Computed values

[r2SCAN+rVV10+SOC] NaAsF6 in R-3, #148: unit-cell volume (hexagonal axes, 24 atoms) = 281.2 Å³
[GGA-PBEsol] Ga2AlAs3 in Pm, #6: volume of the unit cell = 276.0 Å³, number of formula units Z = 2, volume per atom = 23.00 Å³
[r²SCAN] monoclinic GaAlO3: cell volume = 196.8 Å³, number of formula units Z = 4
[r²SCAN] TlNiPu2S4 in Cmcm, #63: unit cell volume = 754.2 Å³, number of atoms in the cell = 32, volume per atom = 23.57 Å³
[r2SCAN+rVV10] Na2CuAlP2 in Ibam, #72: unit-cell volume = 425.8 Å³, number of formula units Z = 4
[r²SCAN] V2InSn2 in Cmce, #64: conventional cell volume (40 atoms) = 796.0 Å³, volume per atom = 19.90 Å³
[GGA-PBE] ThAu2Si2 in I4/mmm, #139: unit-cell volume = 193.9 Å³, number of atoms in the cell = 10, volume per atom = 19.39 Å³
[r²SCAN] CaH2P2O7 in C2/c, #15: unit cell volume = 573.1 Å³, number of formula units Z = 4